SnHfO3 in P21/m by TPSS -> calculated smallest direct gap 2.274 eV
SeSnTe, atomically thin sheet by HSE06 (remark: doubtful: the gap is so narrow that the bands may be crossed or inverted) -> calculated smallest direct gap 0.826 eV